Computed values

crystal & space group & case & functional & result \\
\hline
Hf$_{0.25}$Zr$_{0.75}$B$_2$ & P6/mmm & chemically disordered alloy & DFT (r2SCAN) & mixing energy 0.8 meV/atom; interaction parameter 0.014 eV per shared site; density 7.32 g/cm³; volume above Vegard's law 0.0 % \\
AlTaO$_4$ & I4$_1$md & - & DFT (r2SCAN) & shear modulus 129.3 GPa; Young's modulus 328 GPa \\
CrPS$_4$ & P$\bar{1}$ & - & r2SCAN+rVV10 & vibrational free energy (50 K) 51 meV/atom; vibrational free energy (100 K) 49 meV/atom; vibrational free energy (200 K) 36 meV/atom; vibrational free energy (298 K) 15 meV/atom; vibrational free energy (600 K) -90 meV/atom; vibrational free energy (1000 K) -286 meV/atom \\
Cu2CdSiTe2S2 & C2 & - & DFT (r2SCAN) & electronic permittivity by r2SCAN 8.74 \\